First-principles data

r2SCAN+rVV10 run on amorphous hafnium silicon aluminum oxynitride (Si/(Hf+Si+Al) = 0.17, Al/(Hf+Si+Al) = 0.07, N/(N+O) = 0.5) (remark: a learned potential made the glass) finished: mass density = 8.60 g/cm3
r²SCAN run on MgZr4Cu (No. 123) finished: Mg-site V_zz = -1.10 ×10²¹ V/m², magnesium electric field gradient (EFG) asymmetry parameter = 0.00, magnitude of the Mg quadrupole coupling constant = 5.29 MHz, highest ν_NQR(Mg) = 1.59 MHz, Cu-site V_zz = -3.37 ×10²¹ V/m², copper electric field gradient (EFG) asymmetry parameter = 0.00
r2SCAN+rVV10 run on Sr2ZnO2IBr (No. 107) finished: Br-site V_zz = 0.89 ×10²¹ V/m², bromine electric field gradient (EFG) asymmetry parameter = 0.00, magnitude of the Br quadrupole coupling constant = 6.66 MHz, highest ν_NQR(Br) = 3.33 MHz
r²SCAN run on Ag3Zn2F8 (No. 12) (remark: has imaginary modes; may be too low, without LO-TO splitting) finished: upper limit of the phonon spectrum = 441 cm-1